Values from experiment

Researchers measured Pb and found that its Sommerfeld coefficient is 3 mJ/(mol K²).
When URu2Si2 is measured, the Sommerfeld coefficient is 130 mJ/(mol K²).
Researchers measured Tm (P63/mmc, hcp) and found that its Sommerfeld coefficient is 20 mJ/(mol K²).
When V0.1Fe0.9 (polycrystal, as-cast, 9.0 wt.% V) is measured, the Sommerfeld coefficient is 3.4 mJ/(mol K²).